Computed values

At the r²SCAN level, Ba$_3$ScB$_9$O$_{18}$ (P6$_3$/m) shows a Pugh's ratio B/G of 1.78, a compressional wave velocity of 5.30 km/s, a transverse sound velocity of 3.01 km/s, an average sound velocity of 3.34 km/s, a Debye temperature θ$_D$ of 438 K and an amorphous limit of the lattice thermal conductivity of 1.2 W/(m·K).